With r2SCAN meta-GGA, we obtain for SrPdSi3 (I4mm) a bulk modulus of 93 GPa.
Calculations on RbCdSbBr3Cl3 (P1) with HSE06+BSE yield an electron–hole binding energy of the lowest direct excitonic state of 0.919 eV, an excitation energy of the lowest-lying bright excitonic state of 3.055 eV and a refractive index n at 589 nm with electron-hole interaction of 2.221.
Calculations on SnSiSe3 (R-3) with HSE06 hybrid DFT (remark: doubtful: it includes the strain energy of another functional's geometry) yield a formation energy per atom of -0.2 eV per atom.
Calculations on SnCoIrCr (F-43m) with SOGGA yield a mean atomic volume of 14 Å3/atom.